Calculated properties

Calculations on A15 Ti3Pt with HSE03 yield a conventional cell volume (Z = 2) of 126.1 Å³ and a volume per atom of 15.76 Å³. Calculations on orthorhombic aluminum zirconium oxide (Al2ZrO5) in Cmcm, no. 63 with HISS yield a conventional cell volume of 352.2 Å³, a number of formula units Z of 4 and a volume per atom of 11.01 Å³. Calculations on orthorhombic TiMoAl4 intermetallic in Amm2, no. 38 with PET-OMat-S (machine-learned potential) yield a conventional cell volume of 186.4 Å³ and a number of formula units Z of 2. Calculations on trigonal tantalum tungsten carbide (TaWC) in P3m1, no. 156 with r2SCAN yield a conventional cell volume (Z = 1) of 39.26 Å³. With BEEF-vdW, we obtain for Au6In2Bi in C2/m a conventional cell volume of 391.4 Å³ and a number of formula units Z of 2. With r2SCAN, we obtain for tetragonal TiPd5Zn intermetallic in P4/mmm, no. 123 a conventional cell volume of 108.2 Å³, a number of atoms in the cell of 7 and a volume per atom of 15.46 Å³. Calculations on Sc2TiO5 in Cmcm with r2SCAN yield a conventional cell volume of 399.0 Å³ and a number of atoms in the cell of 32. Calculations on trigonal tantalum molybdenum chromium nitride (TaMo2CrN4) in P3m1, no. 156 with MACE-MPA-0 (machine-learned potential) yield a conventional cell volume (8 atoms) of 79.74 Å³ and a volume per atom of 9.968 Å³. With r2SCAN+rVV10, we obtain for rhombohedral potassium bismuth selenide (KBiSe2) in R-3m, no. 166 a conventional cell volume (hexagonal axes, Z = 3) of 359.8 Å³ and a volume per atom of 29.98 Å³. With r2SCAN, we obtain for Y2CdS4 thiospinel a conventional cell volume (56 atoms) of 1424 Å³. Calculations on Ir4CuAlGa2 in Amm2 with PET-OMAD-S (machine-learned potential) yield a conventional cell volume of 427.0 Å³, a number of formula units Z of 4 and a volume per atom of 13.34 Å³. With r2SCAN, we obtain for orthorhombic Sr2Cu4Al5 intermetallic in Fmmm, no. 69 a conventional cell volume of 836.4 Å³ and a number of atoms in the cell of 44. With PET-OMat-S (machine-learned potential), we obtain for orthorhombic Zr2TiCo6Sn3 intermetallic in Immm, no. 71 a conventional cell volume of 362.0 Å³, a number of formula units Z of 2 and a volume per atom of 15.08 Å³. Calculations on HoIr2 in Fd-3m with RPBE yield a conventional cell volume (Z = 8) of 439.4 Å³. With PBE, we obtain for YNi2Al3 in P6/mmm a conventional cell volume of 287.8 Å³, a number of atoms in the cell of 18 and a volume per atom of 15.99 Å³. Calculations on tetragonal calcium tin telluride (CaSnTe2) in P4/mmm, no. 123 with PBEsol yield a conventional cell volume of 125.7 Å³, a number of atoms in the cell of 4 and a volume per atom of 31.43 Å³. With PBE, we obtain for orthorhombic InGaAsSb in Pmm2, no. 25 a conventional cell volume of 119.4 Å³ and a number of formula units Z of 1. Calculations on KCo2Se2 in I4/mmm with PBEsol yield a conventional cell volume (Z = 2) of 189.0 Å³. With HSE06, we obtain for In5P2Sb3 in I-4m2 a conventional cell volume of 621.3 Å³ and a number of formula units Z of 2. With HISS, we obtain for rhombohedral scandium silver vanadium telluride (Sc3Ag3VTe8) in R-3m, no. 166 (remark: doubtful) a conventional cell volume (hexagonal axes, 45 atoms) of 1242 Å³. Calculations on tetragonal FeRh2Pd intermetallic in P4mm, no. 99 with PBE yield a conventional cell volume of 55.98 Å³ and a number of formula units Z of 1. With PBEsol, we obtain for monoclinic Nb2TaSiGe5 in C2, no. 5 a conventional cell volume of 280.7 Å³ and a number of atoms in the cell of 18. Calculations on monoclinic Si3Ge3N8 in C2, no. 5 with MACE-MPA-0 (machine-learned potential) yield a conventional cell volume of 300.2 Å³ and a number of atoms in the cell of 28. Calculations on monoclinic Ge3TiO8 in P2/m, no. 10 with PBEsol yield a conventional cell volume (12 atoms) of 116.1 Å³.